Computed values

formula, symmetry, functional, energy above the convex hull [meV atom⁻¹], cohesion energy [eV atom⁻¹], N(EF) [per eV per atom], Sommerfeld constant without mass enhancement [mJ/(mol K²)], mass density [g/cm3], spin-orbit-corrected formation energy per atom [eV atom⁻¹]
NaBiSn2S4, "Fmm2, orthorhombic", DFT (r2SCAN), 56, 3.34, 0.017, 0.32, 5.03, -0.584